compound & space group & case & theory & remark & result \\
\hline
Sc5MgZr4 & P4/mmm & - & DFT-r2SCAN & - & shear modulus of elasticity 32.9 GPa; elastic modulus 84.3 GPa; ν 0.28; density ρ 4.28 g/cm3; modulus of hydrostatic compression 64.0 GPa; universal elastic anisotropy index 0.89 \\
HfPbSe3Te & P3m1 & - & r2SCAN+D3(BJ) & - & density of electronic states g(E) within roughly 0.2 eV on either side of the Fermi level 0.160 states/eV per atom \\
VBr2Cl & Cmcm & - & r2SCAN+U+rVV10 & - & mean combined spin moment of each V atom and the polarization it induces 2 Bohr magnetons \\
ordered AlAs0.25Sb0.75 & Pmm2 & - & PET-MAD-S 1.6 (machine-learned potential) & - & E_form -0.33 eV atom⁻¹ \\
Hf3Au5 & P4/mmm & - & DFT-r2SCAN & - & mean imaginary part of the interband dielectric function from 800 to 2500 nm 29 \\
Na4OBrI & I4mm & - & DFT-PBEsol & - & E_form -1.43 eV atom⁻¹ \\
cubic double perovskite barium zinc tungstate & - & - & DFT-r2SCAN & - & large-polaron binding energy for holes 194 meV; electron Fröhlich polaron binding energy 228 meV \\
V9Ta4 & R-3m & - & DFT-r2SCAN & - & bulk modulus 196 GPa \\
Al3BC3 & P63cm & - & DFT-HSE06 & - & calculated smallest direct gap 3.12 eV; calculated energy gap including spin-orbit interaction 2.58 eV \\
AlCoBi2O6 & R3 & - & r2SCAN+U & - & cell volume per atom 11.1 Å³/atom \\
AlTi4C2O & P-6m2 & - & OFR2 & - & density of electronic states g(E) within roughly 0.2 eV on either side of the Fermi level 0.374 states/eV per atom \\
Au5Li3 & Cmmm & - & DFT-r2SCAN & - & bare plasma frequency ωpl 6.06 eV; vF,rms 9.85 ×10⁵ m/s; product of electrical resistivity ρ and carrier mean free path λ 14.0 ×10⁻¹⁶ Ω m²; minimum plasma frequency 5.53 eV; max. plasma freq. 6.32 eV; resistivity–mean free path product along the best axis 13.2 ×10⁻¹⁶ Ω m² \\
anatase TiO2 & I41/amd & Ca on Ti's site & r2SCAN with HSE06 band edges & further charges may be stable & ε(+2/-2) − Ev 0.97 eV; Ec − ε(+2/-2) 2.67 eV \\
AlAg3Ca3(100) slab & C2/m & Ca-terminated, with Ag beneath & DFT-r2SCAN & - & displacement of surface calcium atoms away from the middle of the slab -0.15 Å \\
WGd6O12 & R-3 & - & DFT-r2SCAN & - & bulk modulus 150 GPa \\
CoPaTe2 & R3m & - & r2SCAN+rVV10 & - & effective density of states in the valence band at room temperature 6.2e+20 cm⁻³; energy offset ΔE to the next same-spin valence band 0.51 eV; energy separation between the spin-up and spin-down valence-band maxima 0.19 eV \\